First-principles data

According to r²SCAN, monoclinic Ge₅F₁₂ in #14 has an in-plane electron effective mass of 1.8 m0, an n-type DOS effective mass of 5.1 m0, an electron effective density of states (Nc) at 300 K of 2.9e+20 per cm³, an E_CB2 − E_CB1 of 0.00 eV, an effective mass of holes of 4.7 m0 and a hole mass m_h along the layers of 6.8 m0.